Simulation summary

Formula	Space group	Theory	Result
cubic Nb	Fd3̄m	MACE-MPA-0 (machine-learned potential)	unit-cell volume 455.1 Å³; number of atoms in the cell 24
cubic Zr₃ZnC	Pm3̄m	PET-MAD-S 1.6 (machine-learned potential)	unit-cell volume (Z = 1) 91.50 Å³
tetragonal CoPdNi₂	I4̄m2	EAM (force field)	unit-cell volume 96.87 Å³; number of atoms in the cell 8
tetragonal Zr₄MoGa₃	I4/mcm	GGA-PBEsol	unit-cell volume 583.2 Å³; number of formula units Z 4
trigonal TaWS₂Te₂	P3m1	rev-vdW-DF2	unit-cell volume (12 atoms) 262.2 Å³
rhombohedral LuScO₃	R3c	MACE-MPA-0 (machine-learned potential)	unit-cell volume (hexagonal axes, Z = 6) 381.3 Å³
tetragonal HfZrGa	P4/nmm	GGA-PBEsol	unit-cell volume (6 atoms) 118.8 Å³
tetragonal Sr₂Pt₄Ga₃Sb	P4̄m2	r²SCAN	unit-cell volume (Z = 1) 206.1 Å³; volume per atom 20.61 Å³
hexagonal La₃MnFeSe₇	P6₃	r²SCAN	unit-cell volume 619.9 Å³; number of formula units Z 2
orthorhombic RaS	Cmcm	HSE06+D3	unit-cell volume (8 atoms) 249.1 Å³
cubic Cr₂Al₃	P4₁32	r²SCAN	unit-cell volume (20 atoms) 290.0 Å³; volume per atom 14.50 Å³
In2Ga2Se3Te	P3m1	r2SCAN+D3(BJ)	unit-cell volume 228.3 Å³; number of formula units Z 1
trigonal In₂B₄N₅P	P3m1	r2SCAN+rVV10	unit-cell volume 134.9 Å³; number of formula units Z 1
tetragonal Cr₃Pd₁₂Ag	P4/mmm	r²SCAN	unit-cell volume 238.7 Å³; number of formula units Z 1
ZrPtGe	F-43m	PET-MAD-S 1.6+D3(BJ) (machine-learned potential)	unit-cell volume 232.1 Å³; number of atoms in the cell 12
tetragonal Ir₄Ni₂AlIn₅	I4/mmm	r²SCAN	unit-cell volume 376.8 Å³; number of formula units Z 2
B2 RuAl	Pm3̄m	r2SCAN+rVV10	unit-cell volume (2 atoms) 26.36 Å³; volume per atom 13.18 Å³
orthorhombic Ta₅CoRu₅Pt	Imm2	GGA-PBEsol	unit-cell volume 360.0 Å³; number of formula units Z 2
Sc2OBr3	C2/m	r2SCAN+rVV10	unit-cell volume (Z = 4) 573.1 Å³; volume per atom 23.88 Å³
tetragonal Sr₅CaZn₄	P4/mmm	r²SCAN	unit-cell volume 330.4 Å³; number of formula units Z 1; volume per atom 33.04 Å³
HfV3	P4/nmm	GGA-PBEsol	unit-cell volume (8 atoms) 120.2 Å³; volume per atom 15.02 Å³
monoclinic La₂YLuO₆	Cm	GGA-PBE	unit-cell volume (Z = 2) 299.8 Å³
cubic Si₂O₃Cl₂	I2₁3	r²SCAN	unit-cell volume (28 atoms) 623.0 Å³
hexagonal YHSe	P6₃/mmc	r²SCAN	unit-cell volume 100.4 Å³; number of atoms in the cell 6